According to r2SCAN+rVV10 shifted to the HSE06 gap, SrInBi [P3m1] has a long-wavelength limit of the optical refractive index n$_{∞}$ of 4.64, a high-frequency dielectric constant ε$_{∞}$ of 21.5, a 589 nm refractive index of 4.48, a long-wavelength refractive-index anisotropy of 0.584, a birefringence Δn at 589 nm of 0.472 and a photon energy at which the direct absorption coefficient reaches 1 μm⁻¹ of 0.66 eV.
At the r2SCAN shifted to the HSE06 gap level, Ce4NpS10 [I4/m] shows a long-wavelength limit of the optical refractive index n$_{∞}$ of 3.21, a high-frequency dielectric constant ε$_{∞}$ of 10.3, a 589 nm refractive index of 5.22, a long-wavelength refractive-index anisotropy of 0.003, a birefringence Δn at 589 nm of 0.032 and a photon energy at which the direct absorption coefficient reaches 1 μm⁻¹ of 1.82 eV.
According to r2SCAN+rVV10 shifted to the HSE06 gap, SiTe$_{2}$ [I$\bar{4}$2d] has a long-wavelength limit of the optical refractive index n$_{∞}$ of 2.89, a high-frequency dielectric constant ε$_{∞}$ of 8.37, a 589 nm refractive index of 3.32, a long-wavelength refractive-index anisotropy of 0.147, a birefringence Δn at 589 nm of 0.146 and a photon energy at which the direct absorption coefficient reaches 1 μm⁻¹ of 2.40 eV.
At the r2SCAN+rVV10 shifted to the HSE06 gap level, C$_{8}$H$_{12}$N$_{2}$O$_{6}$ [P2$_{1}$/c] shows a long-wavelength limit of the optical refractive index n$_{∞}$ of 1.71, a high-frequency dielectric constant ε$_{∞}$ of 2.93, a 589 nm refractive index of 1.76, a long-wavelength refractive-index anisotropy of 0.213, a birefringence Δn at 589 nm of 0.254 and an Abbe number V$_{d}$ of 21.